Simulation summary

With r2SCAN meta-GGA, we obtain for TlReF6 (C2/m) an electron occupation of the 2p subshell per fluorine atom of 5.5 and a barycentre of the filled part of the F 2p band referenced to the valence band edge E_v of -5.22 eV.
Calculations on Ba2WF8 (C2/m) with r²SCAN+U yield an electron occupation of the 5p subshell per barium atom of 5.9, a barycentre of the filled part of the Ba 5p band referenced to the valence band edge E_v of -11.25 eV, an electron occupation of the 5d subshell per tungsten atom of 3.3, a barycentre of the filled part of the W 5d band referenced to the valence band edge E_v of -4.08 eV, an electron occupation of the 2p subshell per fluorine atom of 5.7 and a barycentre of the filled part of the F 2p band referenced to the valence band edge E_v of -4.59 eV.